First-principles data

[r2SCAN meta-GGA] NiLa3Ge2 [No. 62]: shear elastic modulus = 29 GPa, elastic modulus = 75 GPa
[r2SCAN meta-GGA] crystalline Mo3NbN4 on amorphous ZrO2 with 4.5 O/nm² between them (remark: a learned potential made the glass): electrode work function (WF) after interface cleavage = 5.944 eV
[r²SCAN+U] Ca3MgMnO6 [R-3c], at 600 K: κ_L = 3.8 W/(m K), lattice thermal conductivity κ_l in the absence of isotopic disorder = 3.8 W/(m K), lattice thermal conductivity including grain-boundary scattering (100 nm grains) = 3.4 W/(m K), lattice thermal diffusivity α_L = 1.1 mm²/s, constant-volume heat capacity = 3.37 MJ/(m³ K), heat-capacity-weighted relative anharmonic linewidth (% of phonon frequency) = 4.1
[HSE06 hybrid DFT] Cs2NaYCl6 [Fm-3m], (110) surface, ending in half a plane of Cl over Cs2NaYCl2, from the bulk band edges: surface EA = 1.79 eV
[r2SCAN meta-GGA] CoMn3 [No. 2]: Bader partial charge averaged over Mn sites = 0.17 e, Bader partial charge averaged over Co sites = -0.51 e
[r2SCAN meta-GGA] Zn2PtCaGe [No. 44]: plasma frequency = 5.61 eV, rms electron group velocity at E_F = 7.17 ×10⁵ m/s, ρλ = 11.5 ×10⁻¹⁶ Ω m², minimum plasma frequency = 5.39 eV, maximum plasma frequency = 5.98 eV, electrical resistivity times electron mean free path (ρ·λ) for transport along the best axis = 9.89 ×10⁻¹⁶ Ω m²
[r²SCAN+rVV10] cubic HfB12(111) on top of hexagonal Ti(0001): work of separation per unit area = 8.73 J/m², d_min (film–substrate) = 2.31 Å, Φ(film) − Φ(substrate) = 1.31 eV
[HSE06+D3] SbF3 (Swarts reagent) [No. 40], pressure: 1.5 GPa: lowest zone-centre optic mode frequency (negative when imaginary) = 73.91 cm^-1
[r²SCAN+rVV10] In5AuSe8 [No. 5]: electron DOS effective mass = 0.10 m_0, effective conduction band density of states (300 K) = 8.5e+17 cm⁻³, E_CB2 − E_CB1 = 0.98 eV, m_h* = 0.63 m_0, hole DOS mass m_dh = 0.77 m_0, hole effective density of states (Nv) at room temperature = 1.7e+19 cm⁻³
[r2SCAN meta-GGA] CeLaS2F2 [No. 99]: energy above the convex hull = 1 meV/atom, cohesive energy per atom = 6.00 eV atom⁻¹, density ρ = 5.61 g/cm^3
[r²SCAN+rVV10 shifted to the HSE06 gap] RuK2ONI5 [No. 62]: a-axis refractive index at 589 nm = 2.38, b-axis refractive index at 589 nm = 2.38, refractive index n in the crystallographic c direction at λ = 589 nm = 2.53
[r²SCAN+rVV10] Y5PtSb2 [Pnma]: magnetization M = 0.14 Bohr magnetons per atom
[r²SCAN+rVV10] Al2AgKCl8 [No. 148]: occupied Cl 3p band center relative to the valence band maximum = -2.39 eV
[PET-OMat-S (machine-learned potential)] BiAuRb2 [No. 63], cell parameters taken from Rb2AgBi (remark: without LO-TO splitting): highest phonon wavenumber at q = 0 (without LO–TO splitting) = 135 cm^-1
[HSE06 with r²SCAN's spin-orbit shift] MgAl2Se4 on WSi2N4: calculated energy gap of the bottom layer = 2.730 eV, calculated energy gap of the top layer = 2.101 eV
[r2SCAN meta-GGA] ZrZn2 on AlN(000-1): interface energy E_int = 0.89 J/m²